Computed values

With r²SCAN+U+rVV10, we obtain for Ge2VBr6 [C2/m] a m_h* (∥ layers) of 1.4 mₑ, a hole density-of-states effective mass of 0.98 mₑ, an effective DOS N_v (T = 300 K) of 2.4e+19 per cm³, a separation of the two highest valence bands in the VBM spin channel of 0.40 eV and a separation of the valence-band edges of the two spin channels of 0.78 eV.
With r²SCAN+rVV10, we obtain for TlNpBr4 (thallium neptunium bromide) [C2/c] a m_h* (∥ layers) of 6.2 mₑ, a hole density-of-states effective mass of 6.8 mₑ, an effective DOS N_v (T = 300 K) of 4.5e+20 per cm³, a separation of the two highest valence bands in the VBM spin channel of 0.00 eV and a separation of the valence-band edges of the two spin channels of 1.38 eV.
Calculations on NaCrBr4 (sodium chromium bromide) [C2/m] with r²SCAN+U+rVV10 yield a m_h* (∥ layers) of 1.3 mₑ, a hole density-of-states effective mass of 2.8 mₑ, an effective DOS N_v (T = 300 K) of 1.2e+20 per cm³, a separation of the two highest valence bands in the VBM spin channel of 0.13 eV and a separation of the valence-band edges of the two spin channels of 0.18 eV.
Calculations on CrP5O15 [P21/m] with r²SCAN+U+rVV10 yield a m_h* (∥ layers) of 13 mₑ, a hole density-of-states effective mass of 12 mₑ, an effective DOS N_v (T = 300 K) of 1.1e+21 per cm³, a separation of the two highest valence bands in the VBM spin channel of 0.04 eV and a separation of the valence-band edges of the two spin channels of 0.00 eV.